We ran r2SCAN and r2SCAN+rVV10 on ZrTiS6 (space group Pm) and found that its largest Pockels coefficient is 2.95 pm/V, its largest n3r is 62.8 pm/V and its largest n3r over the permittivity along the field is 5.58 pm/V.